First-principles data

Crystal, Space group, Method, net magnetic moment per f.u. [μB]
NaLi₂Np₃Se₆, "C2/m, no. 12", r2SCAN, 4.00